Q: What does r²SCAN+U give for CoO5PuSr (C2/c)?
A: The conventional cell volume (Z = 4) is 486.4 Å³ and the volume per atom is 15.20 Å³.

Task: estimate the PBEsol result for AlEuGe (P-6m2).
Answer: cell volume 66.61 Å³ and number of atoms in the cell 3

Q: What does r²SCAN+rVV10 give for LiBaVO4 (I-4)?
A: The unit-cell volume (Z = 2) is 213.1 Å³.

Task: estimate the r2SCAN result for AlNTi2 (R3m).
Answer: unit cell volume (hexagonal axes, Z = 3) 157.0 Å³

Q: What does r²SCAN+U give for Cl4CuFe (C2/c)?
A: The cell volume V is 523.4 Å³, the number of atoms in the cell is 24 and the volume per atom is 21.81 Å³.

Q: What does revPBE+D3 give for Ba2BiInSe5 (Cmc21)?
A: The unit cell volume is 1066 Å³, the number of formula units Z is 4 and the volume per atom is 29.62 Å³.

Task: estimate the PET-MAD-S 1.6+D3(BJ) (machine-learned potential) result for ilmenite magnesium metastannate.
Answer: unit cell volume (hexagonal axes, Z = 6) 335.4 Å³

Task: estimate the GFN1-xTB (tight binding) result for HfPt8 (I4/mmm).
Answer: cell volume V (18 atoms) 325.6 Å³

Task: estimate the HSE06 result for Li3SSbSe3 (Cm).
Answer: volume of the unit cell (16 atoms) 390.4 Å³

Q: What does r2SCAN give for Ba3H12Rh2 (P-3m1)?
A: The unit cell volume (Z = 1) is 230.0 Å³.

Q: What does PET-OMat-S (machine-learned potential) give for FeRu (R-3m) (remark: not the ground state)?
A: The unit cell volume (hexagonal axes) is 77.31 Å³ and the number of atoms in the cell is 6.

Task: estimate the SevenNet-0 (machine-learned potential) result for Al3BN4 (P-43m).
Answer: cell volume 75.10 Å³ and number of atoms in the cell 8

Task: estimate the PBEsol result for Al3Au2Hf2IrZr (Amm2).
Answer: cell volume V (Z = 2) 317.3 Å³

Q: What does r2SCAN give for Ca2La2Y (P-3m1)?
A: The unit cell volume is 196.8 Å³, the number of atoms in the cell is 5 and the volume per atom is 39.37 Å³.

Task: estimate the LDA result for sodium disulfide (C2/m).
Answer: conventional cell volume 157.3 Å³, number of atoms in the cell 8 and volume per atom 19.66 Å³

Task: estimate the PET-OMat-S+D3(BJ) (machine-learned potential) result for Rb2NaAsCl6 (Fm-3m).
Answer: unit-cell volume (Z = 4) 1119 Å³

Task: estimate the MACE-MPA-0+D3(BJ) (machine-learned potential) result for ordered Zn0.75Hg0.25Se (Pm).
Answer: unit cell volume (8 atoms) 195.2 Å³

Task: estimate the MACE-MPA-0 (machine-learned potential) result for BaRu2Sn (R-3m).
Answer: cell volume (hexagonal axes) 316.2 Å³ and number of atoms in the cell 12

Q: What does r²SCAN+rVV10 give for Li2Pd2In (P-3m1)?
A: The volume of the conventional unit cell (5 atoms) is 90.30 Å³.

Task: estimate the PBEsol result for Hg6S5Se (Cm).
Answer: unit-cell volume 626.7 Å³ and number of atoms in the cell 24

Q: What does r²SCAN+rVV10+SOC give for AgMg4PdPt2 (R-3m)?
A: The unit cell volume (hexagonal axes, Z = 3) is 380.4 Å³ and the volume per atom is 15.85 Å³.

Q: What does r2SCAN give for Ag2CdO4Si (I-4)?
A: The unit cell volume (Z = 2) is 212.6 Å³ and the volume per atom is 13.29 Å³.

Q: What does r²SCAN+SOC give for AsGaIn2Sb2 (I-4m2)?
A: The cell volume V (Z = 2) is 369.5 Å³.

Task: estimate the PBE result for Lu3Ni6Si2 (Im-3m).
Answer: conventional cell volume 647.7 Å³ and number of atoms in the cell 44